Computed values

tetragonal AgHfNTi2 [P4/mmm, #123]
functional: r2SCAN
B0: 171 GPa

tetragonal Fe2Nb8PdSb4 [I-42m, #121]
functional: r2SCAN
nearest-neighbour spacing d(Fe–Fe): 2.48 Å
distance between the nearest niobium and iron atoms: 2.63 Å
distance between the nearest palladium and antimony atoms: 2.63 Å

Y2RuPd [P4/mmm]
functional: r2SCAN
Drude plasma frequency: 3.7 eV
⟨v_F²⟩^(1/2): 0.53 ×10⁶ m/s
total density of states at EF (spin up + spin down): 0.38 per eV per atom
λ: 0.14
λtr: 0.14
phonon energy at which the cumulative transport electron-phonon coupling reaches half its total: 15 meV

SnMoAs22Te12Se24 [P1]
functional: HSE06
calculated electronic band gap: 0.11 eV

Ag4GaAl [P-1]
functional: r2SCAN
unsigned quadrupole coupling constant (QCC) of Al: 1.81 MHz
highest-frequency Al NQR line: 0.501 MHz

tetragonal Sn(110) grown on orthorhombic MoP2(111)
functional: r2SCAN+rVV10
work of interfacial separation: 1.55 J m⁻²
shortest film–substrate distance: 2.58 Å
work function of the film minus that of the substrate: -0.332 eV

hexagonal Sc3Tc(10-11) surface [P63/mmc, #194]
functional: r2SCAN+rVV10
remark: perhaps lowered by a distortion
γ_surf: 1.38 J m⁻²

LiO3 [Imm2]
functional: r2SCAN
net spin moment: 0.00 μ_B/atom

Al2Ga3O12Y3 garnet, temperature: 600
functional: Boltzmann equation in r2SCAN
avg. lattice thermal conductivity (LTC) at 600 K with the r2SCAN meta-GGA: 4.8 W/(m·K)
κ_lat along the lowest-conductivity axis (T = 600 K, BTE, r²SCAN): 4.82 W/(m·K)
ratio of κL in the most conductive direction to that in the least conductive at 600 K (Boltzmann transport, r²SCAN): 1.00
average phonon broadening relative to mode frequency at 600 K from the BTE with the r2SCAN functional: 3.40 %
relative coherence contribution to the lattice thermal conductivity at 600 K (BTE, r2SCAN): 25.22 %

triclinic Cs2CuF12Fe3 [P-1, #2]
functional: r2SCAN+U
electron density-of-states effective mass: 7.8 m₀
effective density of states in the conduction band at 300 K: 5.5e+20 per cm³
energy difference from the first conduction band to the next with the same spin: 0.47 eV
opposite-spin CB edge relative to the overall CB minimum: 0.36 eV
effective mass of holes: 27 m₀
hole density-of-states effective mass: 13 m₀

hexagonal Al2FeNb6 [P-62m, #189]
functional: r2SCAN
volume magnetization μ0M: 0.032 T
spin polarization ratio at the Fermi level: 4 %

monoclinic O4RuY [P21/c, #14]
functional: r2SCAN
remark: without LO-TO splitting
maximum zone-center phonon frequency (no LO-TO splitting): 759 cm^-1

PtPd2Ni6 [C2/m]
functional: PET-OMat-S (machine-learned potential)
G_VRH: 70.93 GPa
Hill-averaged Young's modulus: 189.7 GPa
Poisson's ratio (Voigt–Reuss–Hill average): 0.337
longitudinal wave velocity of the polycrystalline aggregate: 5.067 km s⁻¹
transverse elastic wave velocity in the polycrystal: 2.511 km s⁻¹
Debye temperature ΘD from the average sound velocity: 361.9 K

orthorhombic Al2Fe3Si4 [Cmcm, #63], at T = 600 K
functional: r2SCAN
lattice thermal conductivity along the a axis: 4.9 W/(m·K)
κ_lat (b axis): 3.5 W/(m·K)
lattice part of the thermal conductivity along c: 4.2 W/(m·K)

Co2Ni2Pt5 [C2/m]
functional: r2SCAN
Co 3d electron count per atom (filled states): 7.6
centre of gravity of the occupied Co 3d states with respect to the Fermi energy: -2.81 eV
Ni 3d electron count per atom (filled states): 8.7
centre of gravity of the occupied Ni 3d states with respect to the Fermi energy: -2.09 eV
Pt 5d electron count per atom (filled states): 9.0
centre of gravity of the occupied Pt 5d states with respect to the Fermi energy: -3.74 eV

rhombohedral HoLiS2 [R-3m, #166], holes in the valence band
functional: HSE06
Seebeck coefficient α for a doping density of 1e+18/cm³ at 300 K: 574 uV/K
Seebeck coefficient α for a doping density of 1e+19/cm³ at 300 K: 376 uV/K
Seebeck coefficient α for a doping density of 1e+20/cm³ at 300 K: 179 uV/K
Seebeck coefficient α for a doping density of 1e+21/cm³ at 300 K: 58 uV/K

C17H17O5P [P21]
functional: r2SCAN+rVV10
electron density-of-states effective mass: 19 m₀
effective density of states in the conduction band at 300 K: 2e+21 per cm³
energy difference between the first and second conduction bands: 0.00 eV
effective mass of holes: 5.9 m₀
hole density-of-states effective mass: 5.2 m₀
effective density of states in the valence band at 300 K: 3e+20 per cm³

trigonal Cu2IrO9Sr3 [P-3m1, #164]
functional: HSE06
calculated minimum vertical gap between the valence and conduction bands: 1.42 eV

monoclinic Al7BN8 [Cm, #8]
functional: r2SCAN
elastic modulus c44: 140 GPa
elastic modulus c55: 128 GPa
elastic modulus c66: 128 GPa
elastic modulus c15: 1.9 GPa
elastic modulus c25: 10.0 GPa
elastic modulus c35: -5.5 GPa

monoclinic CdCu2S2Se2Sn [C2, #5], under biaxial strain of +1.5% in the (001) plane
functional: PET-OMAD-S (machine-learned potential)
minimum optical phonon frequency ω_min at the Γ point (imaginary modes negative): 51.30 cm^-1

orthorhombic Hf3Pd2Si3 [Cmcm, #63]
functional: r2SCAN
Vzz(Pd): -1.97 ×10²¹ V/m²
palladium electric field gradient (EFG) asymmetry parameter: 0.45
unsigned quadrupole coupling constant (QCC) of Pd: 31.4 MHz
highest-frequency Pd NQR line: 9.10 MHz

monoclinic As6Ca3Sc2U [C2/m, #12]
functional: HSE06
calculated electronic band gap: 1.38 eV

hexagonal Cu3V [P63/mmc, #194]
functional: LDA
net spin moment: 0.00 μ_B/atom

orthorhombic AgBa2CuMg2 [Imma, #74]
functional: r2SCAN+SOC
remark: doubtful: it includes the strain energy of another functional's geometry
ΔH_mix relative to BaMgCu (P4/nmm) and BaMgAg (P4/nmm): 4.652 meV/atom

monoclinic HfO4V [C2/m, #12]
functional: r2SCAN+U
cell volume per atom: 13.0 Å³ per atom

orthorhombic Ir2MnV [Pmm2, #25]
functional: r2SCAN
product of resistivity and electron mean free path along the least favourable axis: 32.8 ×10⁻¹⁶ Ω m²

Sc4NiPdCu2 [R-3m]
functional: r2SCAN
width of the hyperbolic frequency range: 0.00 eV
absorptive part ε2 of the interband dielectric function averaged from 800 to 2500 nm: 13

TaRhZn [P63/mmc]
functional: r2SCAN
Ta 5d electron count per atom (filled states): 4.2
centre of gravity of the occupied Ta 5d states with respect to the Fermi energy: -2.47 eV
Rh 4d electron count per atom (filled states): 8.5
centre of gravity of the occupied Rh 4d states with respect to the Fermi energy: -2.69 eV
Zn 3d electron count per atom (filled states): 9.9
centre of gravity of the occupied Zn 3d states with respect to the Fermi energy: -7.24 eV

hexagonal Be5Hf [P6/mmm, #191]
functional: HSE06 + spin-orbit coupling
electrical conductivity per relaxation time σ/τ of the undoped material at 300 K: 320 ×10¹⁸ per Ω m s
electrical conductivity per relaxation time σ/τ of the undoped material at 600 K: 320 ×10¹⁸ per Ω m s
electrical conductivity per relaxation time σ/τ of the undoped material at 900 K: 330 ×10¹⁸ per Ω m s

trigonal Br6CeLi2 [P-31m, #162]
functional: r2SCAN+rVV10
B/G: 1.87
P-wave velocity VP: 2.57 km s⁻¹
shear sound velocity: 1.44 km s⁻¹
average acoustic velocity: 1.60 km s⁻¹
ΘD: 156 K
minimum lattice contribution to the thermal conductivity: 0.33 W/(m·K)

monoclinic K3Rh(C2O4)2Cl2·4H2O [C2/m, #12]
functional: r2SCAN
elastic modulus c11: 30.7 GPa
elastic modulus c12: 20.9 GPa
elastic modulus c13: 17.5 GPa
elastic modulus c22: 45.3 GPa
elastic modulus c23: 13.9 GPa
elastic modulus c33: 40.3 GPa

F-terminated diamond(110) covered by ReB2
functional: r2SCAN
interface energy E_int: -0.60 J m⁻²